Simulation summary

With r2SCAN, we obtain for Ir2GaB2 in I4/mmm a cell volume (10 atoms) of 114.3 Å³.
Calculations on Na₂B₈O₁₃ (disodium octaborate) in P2₁/c with r2SCANh yield a cell volume of 955.9 Å³ and a number of formula units Z of 4.
With r2SCAN+U, we obtain for Rb2NpF8 in I4/mmm a cell volume of 483.1 Å³, a number of atoms in the cell of 22 and a volume per atom of 21.96 Å³.
Calculations on ordered Mg₀.₇₅Cd₀.₂₅Te in P4̄3m with revPBE+D3(BJ) yield a cell volume (8 atoms) of 263.2 Å³.
Calculations on half-Heusler HfPtGe in F-43m with PBEsol yield a cell volume of 228.0 Å³ and a number of atoms in the cell of 12.
With r2SCAN, we obtain for ScNbO₄ (scandium niobate) in Cmcm a cell volume of 341.6 Å³ and a number of atoms in the cell of 24.
With GFN1-xTB (tight binding), we obtain for AsB₃NP in Cm a cell volume (Z = 4) of 248.5 Å³ and a volume per atom of 10.35 Å³.
Calculations on BaO₄Zn₃ in P3₁21 with r2SCAN+rVV10 yield a cell volume of 329.3 Å³, a number of formula units Z of 3 and a volume per atom of 13.72 Å³.
With r2SCAN, we obtain for MgO in Fm-3m a cell volume of 73.84 Å³ and a number of formula units Z of 4.
Calculations on CdMg₃S₃Se in Pmm2 with PBEsol yield a cell volume of 191.0 Å³, a number of atoms in the cell of 8 and a volume per atom of 23.87 Å³.
With rVV10, we obtain for C3H5N9 in P-1 a cell volume (34 atoms) of 329.5 Å³ and a volume per atom of 9.692 Å³.
Calculations on Hg₂S₃SeZn₂ in P3m1 with PET-OMat-S (machine-learned potential) yield a cell volume of 194.4 Å³ and a number of atoms in the cell of 8.